Within r2SCAN+rVV10, NbI$_2$Cl$_5$ (I4mm) is found to have an energy above hull of 106 meV/atom, a cohesive energy of 3.11 eV/atom, a states at Fermi level of 0.52 per eV per atom, an unenhanced Sommerfeld coefficient of 9.76 mJ/(mol K²), a density of 3.22 g/cm³ and a formation energy with spin-orbit coupling of -1.092 eV/atom. Within r2SCAN, Pd$_6$AuIn$_5$ (Immm) is found to have an energy above hull of 8 meV/atom, a cohesive energy of 3.87 eV/atom, a states at Fermi level of 0.34 per eV per atom, an unenhanced Sommerfeld coefficient of 9.6 mJ/(mol K²), a density of 11.35 g/cm³ and a formation energy with spin-orbit coupling of -0.530 eV/atom.